Compound & Symmetry & Theory & Spin-only saturation magnetization μ₀M_s [T] \\
\hline
Sr$_2$CaNi$_9$ & No. 166 & r2SCAN + SOC & 0.20 \\
Ni2Pd3Cu3 & Immm & r2SCAN + SOC & 0.24 \\
Cs$_3$Rh$_2$O$_4$ & No. 63 & r2SCAN + SOC & 0.18 \\